DFT results

| crystal | space group | case | method | remark | ε(+1/0) − E<sub>v</sub> [eV] | E<sub>c</sub> − ε(+1/0) [eV] |
|---|---|---|---|---|---|---|
| β-tantalum oxynitride | P2<sub>1</sub>/c, #14 | O-on-N antisite | r2SCAN with HSE06 band edges | further charges may be stable | 3.10 | 0.02 |